GeRb₂S₃ [No. 12] was studied in DFT (r2SCAN), where its magnetic moment per atom equals 0.00 μ_B/atom.
Within r²SCAN+rVV10, zinc indium chromium telluride (Zn₂InCrTe₄) [No. 164] (remark: the magnetic order is undecided) is found to have a magnetic moment per atom of 0.38 μ_B/atom.
Within r²SCAN+D4, NSiTh [No. 166] is found to have a magnetic moment per atom of 0.00 μ_B/atom.
the Li-Ga compound Li₅Ga₂ [No. 166] was studied in DFT-PBE, where its magnetic moment per atom equals 0.00 μ_B/atom.
iron chromium oxide (Fe₄CrO₈) [No. 12] was studied in r²SCAN+U, where its magnetic moment per atom equals 0.15 μ_B/atom.
Within r²SCAN+rVV10, the Sr-Tl-In compound SrTlIn₂ [No. 123] is found to have a magnetic moment per atom of 0.00 μ_B/atom.
Within DFT (r2SCAN), the Pu-Hf-Ni compound PuHfNi₂ [No. 38] is found to have a magnetic moment per atom of 0.00 μ_B/atom.
Within r²SCAN+rVV10, K2BaCl4 [I4/mmm] is found to have a magnetic moment per atom of 0.00 μ_B/atom.